Simulation summary

crystal	space group	functional	remark	net magnetisation [μB per formula unit]
AlCoF6	R-3	PBEsol+SOC	another spin order may be lower	3.99
Fe2OF4·4H2O	Immm	r2SCAN+U+rVV10	-	0.00
Fr2HfCl6	I4/mmm	HSEsol	-	0.00
Sr2FeVO6	I4/m	r2SCAN	-	0.00
MnCoB2	P-1	r2SCAN	-	0.00
NaMnPuBr6	P-31c	r2SCAN+U+rVV10	-	0.00
Cr4MnFeB4	P4/m	r2SCAN	another spin order may be lower	5.48
MoIrSe4	P2/m	rVV10	another spin order may be lower	1.40
CrO	Cccm	r2SCAN+U	-	0.00
MgCdCo2O4	Pm	PBEsol	another spin order may be lower	6.04
Na2Ni3(PO4)2(OH)2	C2/m	r2SCAN+U	-	0.00
Al2(P2O6)(O2)	P-1	r2SCAN	-	0.00
Rb3Mn2VO8	P-3m1	r2SCAN	another spin order may be lower	5.99
InSb2Se4	R-3m	r2SCAN+rVV10	-	0.00
Lu5Pd2Bi	I4/mcm	r2SCAN+rVV10	-	0.00
Zn2Sn2SbP3	C2	HSE06	-	0.00